DFT results

CaIn₂ZrO₆ [R3] | r2SCAN | energy above hull (E_hull) 62 meV/atom | crystal binding energy relative to isolated atoms 5.62 eV/atom | theoretical density 5.76 g cm⁻³